cubic zirconium mononitride by anisotropic Eliashberg theory in PBEsol => anisotropic Eliashberg Tc 8.9 K; vs experiment: superconducting temperature 10.7 K (B1, NaCl type)
Sc3TaN4 [Cmmm] by anisotropic Eliashberg theory in PBEsol => anisotropic Eliashberg Tc 4.0 K